First-principles data

When NiScGaO4 (Imma, no. 74) is calculated with r²SCAN+U, the elastic constant C11 is 309 GPa, the elastic constant C12 is 121 GPa, the elastic constant C13 is 152 GPa, the elastic constant C22 is 339 GPa, the elastic constant C23 is 142 GPa and the elastic constant C33 is 271 GPa. We ran r²SCAN+rVV10 on La6SnSb2Te3 (C2/m) and found that its elastic constant C46 is -9.8 GPa. When YIr3Si2 (Imma, no. 74) is calculated with r²SCAN, the elastic constant C11 is 432 GPa, the elastic constant C12 is 136 GPa, the elastic constant C13 is 147 GPa, the elastic constant C22 is 387 GPa, the elastic constant C23 is 108 GPa and the elastic constant C33 is 371 GPa. We ran r²SCAN on CaIr2Al9 (I4_1/amd, no. 141) and found that its elastic constant C11 is 207 GPa, its elastic constant C12 is 74.4 GPa, its elastic constant C13 is 72.8 GPa, its elastic constant C33 is 211 GPa, its elastic constant C44 is 44.6 GPa and its elastic constant C66 is 49.2 GPa. When Nd4Ga2O9 (P21/c) is calculated with r²SCAN, the elastic constant C44 is 56.4 GPa, the elastic constant C55 is 53.2 GPa, the elastic constant C66 is 54.9 GPa, the elastic constant C15 is 3.7 GPa, the elastic constant C25 is -3.1 GPa and the elastic constant C35 is 3.4 GPa. When Y2Ir5P2 (P4/mmm, no. 123) is calculated with r²SCAN, the elastic constant C11 is 354 GPa, the elastic constant C12 is 142 GPa, the elastic constant C13 is 127 GPa, the elastic constant C33 is 320 GPa, the elastic constant C44 is 126 GPa and the elastic constant C66 is 135 GPa. When InGa3As4 (P-43m) is calculated with r²SCAN+rVV10, the elastic constant C11 is 108 GPa, the elastic constant C12 is 51.4 GPa and the elastic constant C44 is 52.6 GPa. We ran r²SCAN on ZrPd5Al4 (P4/mmm, no. 123) and found that its elastic constant C11 is 193 GPa, its elastic constant C12 is 149 GPa, its elastic constant C13 is 145 GPa, its elastic constant C33 is 224 GPa, its elastic constant C44 is 88.4 GPa and its elastic constant C66 is 79.3 GPa. When LaBiO2Se (P2_1/m, no. 11) is calculated with r²SCAN, the elastic constant C11 is 110 GPa, the elastic constant C12 is 49.2 GPa, the elastic constant C13 is 59.9 GPa, the elastic constant C22 is 127 GPa, the elastic constant C23 is 53.1 GPa and the elastic constant C33 is 149 GPa. When MoMn8Ru3 (P3m1, no. 156) is calculated with r²SCAN, the elastic constant C11 is 273 GPa, the elastic constant C12 is 59.5 GPa, the elastic constant C13 is 60.9 GPa, the elastic constant C33 is 302 GPa, the elastic constant C44 is 83.2 GPa and the elastic constant C14 is 2.3 GPa. We ran r²SCAN+U+rVV10 on molybdenum(III) bromide (P6_3/mcm, no. 193) and found that its elastic constant C11 is 24.0 GPa, its elastic constant C12 is 6.0 GPa, its elastic constant C13 is 4.4 GPa, its elastic constant C33 is 58.8 GPa and its elastic constant C44 is 1.8 GPa. We ran r²SCAN on La2Mg3Pd2Al (Cm, no. 8) and found that its elastic constant C11 is 107 GPa, its elastic constant C12 is 44.9 GPa, its elastic constant C13 is 36.2 GPa, its elastic constant C22 is 93.2 GPa, its elastic constant C23 is 55.3 GPa and its elastic constant C33 is 83.5 GPa. When Rb2C6O4Br2·2H2O (P2_1/c, no. 14) is calculated with r²SCAN+rVV10, the elastic constant C11 is 24.8 GPa, the elastic constant C12 is 15.8 GPa, the elastic constant C13 is 16.9 GPa, the elastic constant C22 is 47.1 GPa, the elastic constant C23 is 18.6 GPa and the elastic constant C33 is 47.9 GPa. We ran r²SCAN on Mg2HfTiN4 (P2/m) and found that its elastic constant C11 is 483 GPa, its elastic constant C12 is 102 GPa, its elastic constant C13 is 69.9 GPa, its elastic constant C22 is 479 GPa, its elastic constant C23 is 71.0 GPa and its elastic constant C33 is 411 GPa. We ran r²SCAN on Ni3RuGa4 (P4/mmm) and found that its elastic constant C11 is 237 GPa, its elastic constant C12 is 169 GPa, its elastic constant C13 is 145 GPa, its elastic constant C33 is 290 GPa, its elastic constant C44 is 90.2 GPa and its elastic constant C66 is 103 GPa. When Nb7Mo5 (Cmmm, no. 65) is calculated with r²SCAN, the elastic constant C11 is 346 GPa, the elastic constant C12 is 141 GPa, the elastic constant C13 is 144 GPa, the elastic constant C22 is 350 GPa, the elastic constant C23 is 140 GPa and the elastic constant C33 is 367 GPa.